tetragonal ScMn2Ga5 (I4/mmm) / PBEsol+DMFT at 600 K with a fixed double counting, paramagnetic / paramagnetic DMFT band gap: 0.0 eV / highest DMFT-calculated instantaneous local moment along the quantization axis: 3.21 Bohr magnetons / largest screened local moment along one axis from paramagnetic DMFT: 2.89 Bohr magnetons
D03 Fe3Ga, double counting: fixed, bands: pbesol, kelvin: 600 / PBEsol+DMFT at 600 K with a fixed double counting, paramagnetic / paramagnetic DMFT band gap: 0.0 eV / largest screened local moment along one axis from paramagnetic DMFT: 2.35 Bohr magnetons / highest DMFT-calculated instantaneous local moment along the quantization axis: 2.63 Bohr magnetons
Nb2MnCo3 (P63/mmc) / PBEsol+DMFT at 600 K with a fixed double counting, paramagnetic / paramagnetic DMFT band gap: 0.0 eV / m*/m_DFT from DMFT: 1.84 / DMFT-calculated electronic heat capacity coefficient per f.u.: 58.2 mJ/(mol K²) / highest DMFT-calculated instantaneous local moment along the quantization axis: 2.49 Bohr magnetons / largest screened local moment along one axis from paramagnetic DMFT: 1.50 Bohr magnetons